First-principles data

1. AgAuO2 in P21/c, No. 14, C replacing O: DD-RSH-CAM (remark: further charges may be stable) (0/-) CTL above the VBM 1.58 eV, (0/-) CTL below the CBM 0.71 eV